According to DFT (LDA), HgZn5Se6 (Pm) has a unit cell volume of 279.8 Å³ and a number of atoms in the cell of 12.
At the DFT (r2SCAN) level, PtSnS (Pca2<sub>1</sub>) shows a unit cell volume (12 atoms) of 233.9 Å³.
At the GFN1-xTB (tight binding) level, GaAl<sub>3</sub>P<sub>4</sub> (Pmm2) shows a unit cell volume of 173.5 Å³ and a number of formula units Z of 1.
According to DFT (r2SCAN), K2Al2As2O7 (P-3m1) has a unit cell volume (13 atoms) of 211.4 Å³.
According to DFT (r2SCAN), Hf<sub>2</sub>TaSn (P4/mmm) has a unit cell volume of 82.52 Å³, a number of formula units Z of 1 and a volume per atom of 20.63 Å³.
According to PET-OMat-S (machine-learned potential), Fe5CoNi4 (P4/mmm) has a unit cell volume of 112.0 Å³ and a number of atoms in the cell of 10.
At the RPBE level, cubic NaCaF<sub>3</sub> shows a unit cell volume (5 atoms) of 89.88 Å³.
At the DFT-PBEsol level, ScTaAu<sub>8</sub> (P4/m) shows a unit cell volume of 170.3 Å³ and a number of formula units Z of 1.
At the DFT-PBEsol level, SiSn (Pnnm) shows a unit cell volume (8 atoms) of 213.7 Å³.
At the DFT (r2SCAN) level, HfNi<sub>4</sub>As<sub>2</sub> (P4<sub>2</sub>/mnm) shows a unit cell volume (14 atoms) of 182.3 Å³.
At the DFT (r2SCAN) level, YCo<sub>2</sub>BC (Cmcm) shows a unit cell volume (20 atoms) of 227.2 Å³.
At the DFT (r2SCAN) level, Ni<sub>2</sub>Si<sub>3</sub> (P6<sub>3</sub>/mmc) shows a unit cell volume of 128.1 Å³ and a number of formula units Z of 2.
According to DFT (r2SCAN), Li<sub>3</sub>Pb (Fm-3m) has a unit cell volume of 299.9 Å³, a number of atoms in the cell of 16 and a volume per atom of 18.74 Å³.
According to DFT-PBE, MoP<sub>2</sub> (C2/m) has a unit cell volume (12 atoms) of 176.5 Å³.
According to DFT (r2SCAN), Y4Zr3O12 (P-1) has a unit cell volume of 251.9 Å³ and a number of atoms in the cell of 19.
According to DFT-PBEsol, Zn4S2SeTe (I-42m) has a unit cell volume of 352.0 Å³ and a number of formula units Z of 2.
At the DFT (r2SCAN) level, La2B3C2 (Cmmm) shows a unit cell volume of 197.0 Å³, a number of formula units Z of 2 and a volume per atom of 14.07 Å³.
According to PET-OMAD-S (machine-learned potential), Nb<sub>3</sub>Mo (Fm-3m) has a unit cell volume (Z = 4) of 269.9 Å³ and a volume per atom of 16.87 Å³.
According to DFT (r2SCAN), Ag<sub>2</sub>TaVO<sub>6</sub> (Pmc2<sub>1</sub>) has a unit cell volume of 237.4 Å³ and a number of formula units Z of 2.
According to DFT-PBEsol, Nb<sub>5</sub>Au (P2/m) has a unit cell volume of 103.7 Å³ and a number of atoms in the cell of 6.
According to DFT-PBEsol, CoPt<sub>3</sub>Ni<sub>4</sub> (Imm2) has a unit cell volume of 196.6 Å³ and a number of formula units Z of 2.
According to DFT-PBEsol, La<sub>3</sub>ZnN (P4/mmm) has a unit cell volume (5 atoms) of 117.0 Å³.
At the DFT-PBEsol level, GeSi<sub>2</sub> (Cm) shows a unit cell volume (Z = 8) of 503.6 Å³.
At the DFT-PBEsol level, TiW<sub>2</sub>Sn (Ama2) shows a unit cell volume of 263.8 Å³ and a number of formula units Z of 4.
According to hybrid DFT (HSE06), AgLaZnIn<sub>2</sub> (I4mm) has a unit cell volume of 237.9 Å³, a number of formula units Z of 2 and a volume per atom of 23.79 Å³.
According to DFT (r2SCAN), VMoC (Pmn21) has a unit cell volume of 69.42 Å³ and a number of formula units Z of 2.
At the DFT (r2SCAN) level, InAl<sub>5</sub>P<sub>3</sub>Sb<sub>3</sub> (P3m1) shows a unit cell volume (12 atoms) of 306.9 Å³ and a volume per atom of 25.57 Å³.
According to PET-OMat-S (machine-learned potential), YScAl2N4 (R-3m) has a unit cell volume (hexagonal axes, Z = 3) of 257.9 Å³.
According to r2SCAN+rVV10, CaBi<sub>2</sub>Te<sub>4</sub> (R-3m) has a unit cell volume (hexagonal axes, 21 atoms) of 725.5 Å³ and a volume per atom of 34.55 Å³.
According to PET-MAD-S 1.6 (machine-learned potential), BaGaCuS<sub>3</sub> (Cmcm) has a unit cell volume (24 atoms) of 493.2 Å³.
At the r2SCAN+rVV10 level, LiLaO<sub>2</sub> (I4<sub>1</sub>/amd) shows a unit cell volume (Z = 4) of 252.2 Å³.
According to DFT (LDA), spinel CdCr<sub>2</sub>S<sub>4</sub> has a unit cell volume (56 atoms) of 1005 Å³.